Simulation summary

1. ordered Hf₀.₂₅Zr₀.₇₅O₂ in P1, point defect V_{Zr}, position 1a, x/a = 0.0, y/b = 0.5, z/c = 0.56: HSE06 transition level above valence band (0/-1) 1.68 eV, transition level below conduction band (0/-1) 3.88 eV, transition level above valence band (-1/-2) 1.79 eV, transition level below conduction band (-1/-2) 3.77 eV, transition level above valence band (-2/-4) 1.94 eV, transition level below conduction band (-2/-4) 3.62 eV
2. Bi₂Te₂S in R3m: r²SCAN+rVV10 layer strain when freed -0.5 %, layer spacing in the crystal 10.03 Å, shortest contact between layers 3.71 Å
3. InCuPdHf in F4̄3m, +1.5% (110) biaxial strain: HSE03 lowest optical phonon at the zone centre (negative if imaginary) 98.66 cm⁻¹
4. KScSe₂O₆ in P6₃mc: r²SCAN electrons per atom (filled shells, K 3p) 6.0, band centre from the valence band top (filled shells, K 3p) -11.58 eV, electrons per atom (filled shells, Sc 3d) 1.2, band centre from the valence band top (filled shells, Sc 3d) -3.22 eV, electrons per atom (filled shells, Se 4p) 2.1, band centre from the valence band top (filled shells, Se 4p) -4.73 eV
5. Pd5AgP2 in Immm: r²SCAN interband ε2 (3 eV) 8.5, interband ε2 (5 eV) 6.3
6. Na(O2)2 in P4/mbm: HSE06 sizes of the largest moments within atomic spheres (O) 0.46 μB
7. ordered Mg₁.₅Zn₁.₅Ag in Pmmm: r²SCAN colour CIELAB (L*) 92, colour CIELAB (a*) -1, colour CIELAB (b*) 0.00, colour CIELAB (C*) 1
8. BaAg2Au3 in Cmcm: r²SCAN energy of formation -0.41 eV per atom
9. Al₃AgSb₂Te₂ in P4̄m2, (0 0 1) slab: r²SCAN surface energy 0.26 J/m²
10. amorphous Ge₁₃Sb₉Te₇₁Se₇: r²SCAN+rVV10 (remark: a learned potential made the glass) density 5.48 g/cm³
11. Mg6NiSn in P42cm: r²SCAN plasma frequency 2.58 eV, rms Fermi velocity 4.62 ×10⁵ m/s, resistivity times mean free path 37.0 ×10⁻¹⁶ Ω m², lowest plasma frequency 2.53 eV, highest plasma frequency 2.60 eV, resistivity times mean free path along best axis 36.7 ×10⁻¹⁶ Ω m²
12. GdCaO₂ in R3̄m: r²SCAN field gradient Vzz (Ca) -0.19 ×10²¹ V/m², field gradient's asymmetry (Ca) 0.12, quadrupole coupling size (Ca) 0.184 MHz, highest NQR line (Ca) 0.039 MHz, field gradient Vzz (Gd) -3.45 ×10²¹ V/m², field gradient's asymmetry (Gd) 0.30
13. AgC₂S₂O₆F₆ (silver(II) trifluoromethanesulfonate) in P1̄: r²SCAN+rVV10 electron mass within layers 4.4 m_e, electron density of states mass 12 m_e, effective density of conduction states at 300 K 1e+21 per cm³, hole mass 3.9 m_e, hole mass within layers 2.6 m_e, hole density of states mass 5.5 m_e
14. ZrScCSe in P3̄m1: r²SCAN nearest neighbours (Sc–C) 2.34 Å, nearest neighbours (Zr–C) 2.35 Å, nearest neighbours (Zr–Se) 2.78 Å
15. CuAu-I Ga₀.₅Al₀.₅As: r²SCAN mean electron mass 0.17 electron masses
16. La₂CN₃I in Cmmm: r²SCAN energy of formation -1.39 eV per atom
17. WAlB in Cmcm: r²SCAN elastic constant (C11) 388 GPa, elastic constant (C12) 162 GPa, elastic constant (C13) 192 GPa, elastic constant (C22) 391 GPa, elastic constant (C23) 147 GPa, elastic constant (C33) 431 GPa
18. Mo2CoPtAl8 in R3, -4.5% biaxial strain in the (10-10) plane: MVS density of states within about 0.4 eV of the Fermi level 0.345 states/eV per atom
19. NaMo6Br13 in P-1: r²SCAN+U+rVV10 electron density of states mass 6.4 m_e, effective density of conduction states at 300 K 4.1e+20 per cm³, distance to the next conduction band of its spin 0.00 eV, distance to the conduction bottom of the other spin 0.05 eV, hole mass 9.4 m_e, hole density of states mass 9.3 m_e
20. IrRaF₆ in R3̄m: r²SCAN energy above hull 0.0 meV/atom, cohesive energy 4.44 eV/atom, density 7.10 g/cm³, formation energy with spin-orbit coupling -2.729 eV/atom
21. 1T'-MoTe₂(001) grown on CoSi(111): r²SCAN+rVV10 work of separation 1.80 J/m², shortest distance across 2.35 Å, contact potential -0.0718 eV
22. Th2Tl in I4/mcm: PBEsol+SOC plasma energy 3.0 eV, root mean square Fermi speed 0.36 ×10⁶ m/s, states of both spins at Fermi level 0.80 per eV per atom, electron phonon coupling lambda 0.40, transport electron phonon coupling 0.39, phonon energy below which half of the transport coupling lies 7.8 meV
23. Au₃CuMg in C2/c: r²SCAN field gradient Vzz (Mg) -0.41 ×10²¹ V/m², field gradient's asymmetry (Mg) 0.99, quadrupole coupling size (Mg) 1.97 MHz, highest NQR line (Mg) 0.521 MHz, field gradient Vzz (Cu) -1.40 ×10²¹ V/m², field gradient's asymmetry (Cu) 0.50
24. wurtzite cuprous hydride, electrons: HSE06+SOC Seebeck coefficient at 300 K (doping 1e+18 per cm³) -479 μV/K, Seebeck coefficient at 300 K (doping 1e+19 per cm³) -283 μV/K, Seebeck coefficient at 300 K (doping 1e+20 per cm³) -110 μV/K, Seebeck coefficient at 300 K (doping 1e+21 per cm³) -28 μV/K